{"formula": "trigonal Nb3V4Sn2", "sg": "P-3m1, #164", "xc": "r2SCAN", "states at the Fermi level per eV per atom of its element (Nb 4d)": 0.47, "states at the Fermi level per eV per atom of its element (V 3d)": 0.53, "states at the Fermi level per eV per atom of its element (Sn 5s)": 0.013, "states at the Fermi level per eV per atom of its element (Sn 5p)": 0.062}
{"formula": "orthorhombic InAl2PAs2", "sg": "Immm, #71", "xc": "AM05", "calculated band gap [eV]": 0.00}
{"formula": "orthorhombic Ag3CrO6", "sg": "Cmc21, #36", "xc": "r2SCAN", "elastic constant (C44) [GPa]": 13.4, "elastic constant (C55) [GPa]": 15.1, "elastic constant (C66) [GPa]": 19.3}
{"formula": "tetragonal Ti2MoSi", "sg": "P4/mmm, #123", "xc": "r2SCAN", "states at the Fermi level [per eV per atom]": 0.38}
{"formula": "AuSnP2", "sg": "C2/m", "xc": "r2SCAN", "unscreened plasma energy of free electrons [eV]": 5.90, "least unscreened plasma energy over polarisations [eV]": 4.40, "lowest plasmon [eV]": 15.75, "sunlight absorbed by an opaque piece [%]": 42, "daylight through a 10 nm film [%]": 25, "width of hyperbolic range [eV]": 0.00}
{"formula": "LiAu2SbS4", "sg": "I-4", "xc": "SOGGA11", "electron effective mass [electron masses]": 0.20}
{"formula": "L12 CrNi3", "case": "-1% uniaxial strain along [001]", "xc": "r2SCAN", "lowest optical phonon at the zone centre (negative if imaginary) [cm⁻¹]": 217.0}
{"formula": "tetragonal BaAlSn3", "sg": "I4mm, #107", "xc": "r2SCAN", "mean interband ε2 from 800 to 2500 nm": 15}